compound  space group  theory  result
SnMnZnCuSe₄  I-4, tetragonal  r2SCAN+rVV10  electron DOS effective mass 2.4 m₀; electron effective density of states (Nc) at 300 K 9.4e+19 per cm³; ΔE to next CB (same spin) 1.05 eV; mh* 0.58 m₀; hole DOS effective mass 1.3 m₀; effective valence band density of states (300 K) 3.6e+19 per cm³
Zr₂ON₂  P1, triclinic  r2SCAN  electron DOS effective mass 0.70 m₀; electron effective density of states (Nc) at 300 K 1.5e+19 per cm³; energy offset of the second conduction band from the first 0.66 eV; mh* 4.0 m₀; hole DOS effective mass 6.0 m₀; effective valence band density of states (300 K) 3.7e+20 per cm³
Ta₂Ba₂O₇  Cmcm, orthorhombic  r2SCAN  electron DOS effective mass 1.5 m₀; electron effective density of states (Nc) at 300 K 4.8e+19 per cm³; energy offset of the second conduction band from the first 0.03 eV; mh* 2.3 m₀; hole DOS effective mass 3.1 m₀; effective valence band density of states (300 K) 1.3e+20 per cm³
KGeSe3  P-1  r2SCAN+rVV10  electron DOS effective mass 0.98 m₀; electron effective density of states (Nc) at 300 K 2.4e+19 per cm³; energy offset of the second conduction band from the first 0.36 eV; mh* 1.3 m₀; hole DOS effective mass 2.2 m₀; effective valence band density of states (300 K) 8.2e+19 per cm³
AgLaSrS₃  Pnma, orthorhombic  r2SCAN+rVV10  electron DOS effective mass 1.6 m₀; electron effective density of states (Nc) at 300 K 5e+19 per cm³; energy offset of the second conduction band from the first 0.00 eV; mh* 1.3 m₀; hole DOS effective mass 2.0 m₀; effective valence band density of states (300 K) 7e+19 per cm³
Ba2Ca2Sb2S  I4/mmm  r2SCAN+rVV10  electron DOS effective mass 0.34 m₀; electron effective density of states (Nc) at 300 K 5e+18 per cm³; energy offset of the second conduction band from the first 0.73 eV; mh* 0.53 m₀; hole DOS effective mass 2.0 m₀; effective valence band density of states (300 K) 6.8e+19 per cm³
RuPrBa₂O₆  Fm-3m, cubic  r2SCAN  electron DOS effective mass 1.5 m₀; electron effective density of states (Nc) at 300 K 4.4e+19 per cm³; ΔE to next CB (same spin) 0.50 eV; mh* 2.7 m₀; hole DOS effective mass 3.5 m₀; effective valence band density of states (300 K) 1.6e+20 per cm³
NaTlBaO3  C2/c  r2SCAN  electron DOS effective mass 0.39 m₀; electron effective density of states (Nc) at 300 K 6.1e+18 per cm³; energy offset of the second conduction band from the first 2.18 eV; mh* 2.9 m₀; hole DOS effective mass 5.9 m₀; effective valence band density of states (300 K) 3.6e+20 per cm³
FeCoNaF₆  P-31c, trigonal  r2SCAN+U  electron DOS effective mass 26 m₀; electron effective density of states (Nc) at 300 K 3.2e+21 per cm³; ΔE to next CB (same spin) 0.01 eV; hole DOS effective mass 37 m₀; effective valence band density of states (300 K) 5.7e+21 per cm³; spacing between the uppermost valence band and the next one of like spin 0.00 eV
Fr₂IF  P4/nmm, tetragonal  r2SCAN+rVV10  electron DOS effective mass 0.34 m₀; electron effective density of states (Nc) at 300 K 5e+18 per cm³; energy offset of the second conduction band from the first 0.62 eV; mh* 5.3 m₀; hole DOS effective mass 11 m₀; effective valence band density of states (300 K) 8.7e+20 per cm³
Hg₃Nb₂SO₄F₁₀  Fdd2, orthorhombic  r2SCAN+rVV10  electron DOS effective mass 4.2 m₀; electron effective density of states (Nc) at 300 K 2.2e+20 per cm³; energy offset of the second conduction band from the first 0.00 eV; mh* 2.3 m₀; hole DOS effective mass 4.3 m₀; effective valence band density of states (300 K) 2.3e+20 per cm³
Sr2PtNpO6  C2/m  r2SCAN  electron DOS effective mass 4.1 m₀; electron effective density of states (Nc) at 300 K 2.1e+20 per cm³; ΔE to next CB (same spin) 0.31 eV; mh* 2.5 m₀; hole DOS effective mass 5.0 m₀; effective valence band density of states (300 K) 2.8e+20 per cm³
NbFeO₄  I-4m2, tetragonal  r2SCAN+U  electron DOS effective mass 1.6 m₀; electron effective density of states (Nc) at 300 K 5.1e+19 per cm³; ΔE to next CB (same spin) 0.96 eV; mh* 2.2 m₀; hole DOS effective mass 2.6 m₀; effective valence band density of states (300 K) 1e+20 per cm³
andalusite-type Al₂GeO₅  -  r2SCAN  electron DOS effective mass 0.42 m₀; electron effective density of states (Nc) at 300 K 6.9e+18 per cm³; energy offset of the second conduction band from the first 2.02 eV; mh* 3.2 m₀; hole DOS effective mass 3.8 m₀; effective valence band density of states (300 K) 1.9e+20 per cm³
Y3CuSiS7  P63  r2SCAN  electron DOS effective mass 1.3 m₀; electron effective density of states (Nc) at 300 K 3.8e+19 per cm³; energy offset of the second conduction band from the first 0.49 eV; mh* 1.6 m₀; hole DOS effective mass 2.5 m₀; effective valence band density of states (300 K) 9.7e+19 per cm³
ErCsGeTe₃  P2₁/m, monoclinic  r2SCAN+rVV10  electron DOS effective mass 0.98 m₀; electron effective density of states (Nc) at 300 K 2.4e+19 per cm³; energy offset of the second conduction band from the first 0.70 eV; mh* 0.97 m₀; hole DOS effective mass 3.2 m₀; effective valence band density of states (300 K) 1.4e+20 per cm³